Calculated properties

When TaBeB (P6₃/mmc) is calculated with r²SCAN, the lowest principal value of ρe-ph at room temperature from the r2SCAN functional is 9.15 micro-ohm cm, the resistivity ratio of the least conductive to the most conductive direction at the r2SCAN level is 1.09, the Ziman resistivity ρe-ph at T = 77 K (r²SCAN) is 0.99 micro-ohm cm, the phonon-limited temperature coefficient of resistivity α (300 K) is 0.46 % per K, the Drude relaxation time at room temperature (r2SCAN) is 59.4 fs and the intraband plasma energy at the r2SCAN level is 2.92 eV.
When InGaPSb (P4mm) (on the lattice of InGaAsSb) is calculated with r2SCAN+D3(BJ), the mean density of states in a window of roughly ±0.2 eV centred on EF is 0.351 states/eV per atom and the mean Fermi velocity ⟨vF⟩ is 8.209 10⁵ m/s.